{"formula": "SrCa₂FeH₈", "sg": "P3̄m1, trigonal", "xc": "r2SCAN", "convex hull distance ΔE_hull [meV per atom]": 62, "cohesive energy [eV atom⁻¹]": 3.00, "D_calc [g cm⁻³]": 2.80}
{"formula": "fergusonite ErNbO₄", "xc": "r2SCAN", "remark": "4f levels left out", "convex hull distance ΔE_hull [meV per atom]": 0.0, "D_calc [g cm⁻³]": 7.48}
{"formula": "HfMn₃P₂", "sg": "C2/m, monoclinic", "xc": "r2SCAN", "magnetic moment per atom [μB/atom]": 0.52}
{"formula": "Cs₂AgNdI₆", "sg": "P3̄m1, trigonal", "xc": "r²SCAN+rVV10", "CBM effective mass [m0]": 0.82}
{"formula": "Pt₁₂Zn₃Ge", "sg": "P4/mmm, tetragonal", "xc": "r2SCAN", "shear modulus μ [GPa]": 72.6, "elastic modulus (E) [GPa]": 197, "Poisson coefficient": 0.36, "D_calc [g cm⁻³]": 18.2, "bulk modulus −V(∂P/∂V) [GPa]": 235, "universal elastic anisotropy index": 0.48}
{"formula": "Mg2VN3", "sg": "C2/c", "xc": "r2SCAN", "band gap pressure coefficient [meV/GPa]": -1.2, "calculated change in band gap per unit volumetric strain [eV]": 0.19, "calculated rate of change of the minimum vertical gap with the natural logarithm of volume [eV]": -0.87, "bulk modulus −V(∂P/∂V) [GPa]": 160}
{"formula": "C₈H₇Br₃N₂O₃", "sg": "P1̄, triclinic", "xc": "r²SCAN with spin–orbit coupling", "spin-orbit-induced spin splitting in the valence band [meV]": 0.00, "valence-band spin-splitting strength α_v [eV Å]": 0.00, "spin splitting of the conduction band [meV]": 0.00, "conduction-band spin-splitting coefficient α [eV Å]": 0.00}
{"formula": "PmScNpO₆", "sg": "P3̄1c, trigonal", "xc": "r²SCAN shifted to the HSE06 gap", "static refractive index n(0)": 2.04, "optical dielectric constant": 4.16, "refractive index at 589 nm": 2.09, "Δn(λ → ∞)": 0.139, "optical birefringence at 589 nm": 0.152, "Abbe number (ν_d)": 29}
{"formula": "Ba3SrOs2O9", "sg": "P-3m1", "xc": "HSE06", "calculated lowest direct bandgap [eV]": 2.49}
{"formula": "Cs₃RbLi₂BiAs", "sg": "P3m1, trigonal", "xc": "MACE-MPA-0 (machine-learned potential)", "elastic stiffness c11 [GPa]": 9.79, "elastic stiffness c12 [GPa]": 15.99, "elastic stiffness c13 [GPa]": 6.52, "elastic stiffness c33 [GPa]": 10.21, "elastic stiffness c44 [GPa]": 5.72}
{"formula": "beta-Ga₂O₃", "sg": "C2/m, monoclinic", "case": "vacancy–silicon complex (V_O–Si_Ga)", "xc": "r2SCAN", "remark": "Si_Ga–v_O(+3) has rearranged away from the named sites", "metastable E(3+/2+) - E_VBM [eV]": 2.95}
{"formula": "orthorhombic BaPd(010) on trigonal Te(101̄0)", "xc": "r²SCAN+rVV10", "minimum distance across the interface d_min [Å]": 2.63, "interfacial dipole shift [eV]": -2.47}
{"formula": "Cu6Zn3As4S12", "sg": "R3", "case": "self-trapped hole", "xc": "r2SCAN", "remark": "no self-trapped carrier was found", "polaron stabilization energy [eV]": 0.00}
{"formula": "Tl₂CdSiSe₄", "sg": "I4̄2m, tetragonal", "xc": "r²SCAN+rVV10", "calculated band gap E_g [eV]": 1.05}
{"formula": "K₂ScNp₃O₁₂", "sg": "C2/m, monoclinic", "xc": "r²SCAN+U", "unsigned quadrupole coupling constant (QCC) of Sc [MHz]": 5.54, "highest zero-field quadrupole resonance frequency of the Sc nuclei [MHz]": 1.16}
{"formula": "hexagonal YB₂(112̄0) on cubic PbS(100)", "xc": "r²SCAN+rVV10", "minimum distance across the interface d_min [Å]": 1.93}